formula & symmetry & case & method & result \\
\hline
RhFeLaGe2(1 0 3) slab & #119 & Rh-terminated, with Ge beneath & r²SCAN & work function 4.04 eV \\
ZnY2N & #63 & - & PBEsol & density of states within about 0.2 eV of the Fermi level 0.451 states/eV per atom \\